Ag2InAlTe4 (space group I-4) was studied in r2SCAN+rVV10 and r2SCAN, where its largest longitudinal e equals 0.12 C/m², its largest longitudinal d equals 2.9 pC/N, its largest shear d equals 6.5 pC/N, its size of hydrostatic d equals 0.0 pC/N, its largest longitudinal g equals 30.9 mV m/N and its largest thickness coupling k2 equals 0.2 %.
SrAg2SiSeS3 (space group #1) was studied in r²SCAN, where its largest longitudinal e equals 0.44 C/m², its largest longitudinal d equals 11.3 pC/N, its largest shear d equals 20.1 pC/N, its size of hydrostatic d equals 2.6 pC/N, its largest longitudinal g equals 81.9 mV m/N and its largest thickness coupling k2 equals 1.9 %.
Within r2SCAN+U and HSE06, MnCr2TiO6 (space group R3) is found to have a largest longitudinal e of 0.95 C/m², a largest longitudinal d of 4.5 pC/N, a largest shear d of 8.4 pC/N, a size of hydrostatic d of 0.7 pC/N, a largest longitudinal g of 32.6 mV m/N and a largest thickness coupling k2 of 1.9 %.
BaSc2O(BO3)2 (space group #155) was studied in r²SCAN, where its largest longitudinal e equals 0.29 C/m², its largest longitudinal d equals 4.9 pC/N, its largest shear d equals 16.8 pC/N, its size of hydrostatic d equals 0.0 pC/N, its largest longitudinal g equals 78.9 mV m/N and its largest thickness coupling k2 equals 1.2 %.
Within r²SCAN, RbGe3TaO9 (space group #188) is found to have a largest longitudinal e of 0.02 C/m², a largest longitudinal d of 0.2 pC/N, a largest shear d of 0.4 pC/N, a size of hydrostatic d of 0.0 pC/N, a largest longitudinal g of 3.0 mV m/N and a largest thickness coupling k2 of 0.0 %.
In3AsSe3 (space group #31) was studied in r2SCAN+rVV10 and r2SCAN, where its largest longitudinal e equals 0.28 C/m², its largest longitudinal d equals 6.7 pC/N, its largest shear d equals 15.0 pC/N, its size of hydrostatic d equals 1.3 pC/N, its largest longitudinal g equals 68.4 mV m/N and its largest thickness coupling k2 equals 1.3 %.
SnB2O3F2 (space group P31m) was studied in r²SCAN, where its largest longitudinal e equals 1.33 C/m², its largest longitudinal d equals 23.0 pC/N, its largest shear d equals 22.4 pC/N, its size of hydrostatic d equals 25.9 pC/N, its largest longitudinal g equals 220 mV m/N and its largest thickness coupling k2 equals 29.9 %.
Ga2TeSe2 (space group #109) was studied in r2SCAN+rVV10 and r2SCAN, where its largest longitudinal e equals 0.06 C/m², its largest longitudinal d equals 1.5 pC/N, its largest shear d equals 2.7 pC/N, its size of hydrostatic d equals 1.2 pC/N, its largest longitudinal g equals 21.8 mV m/N and its largest thickness coupling k2 equals 0.1 %.
Within r2SCAN+rVV10 and r2SCAN, GeSbP (space group Pm) is found to have a largest longitudinal e of 0.57 C/m², a largest longitudinal d of 10.6 pC/N, a largest shear d of 13.3 pC/N, a size of hydrostatic d of 8.9 pC/N, a largest longitudinal g of 50.6 mV m/N and a largest thickness coupling k2 of 2.6 %.
Within r2SCAN+U and HSE06, FeSnSbO6 (space group #102) is found to have a largest longitudinal e of 0.02 C/m², a largest longitudinal d of 0.1 pC/N, a largest shear d of 0.3 pC/N, a size of hydrostatic d of 0.0 pC/N, a largest longitudinal g of 1.0 mV m/N and a largest thickness coupling k2 of 0.0 %.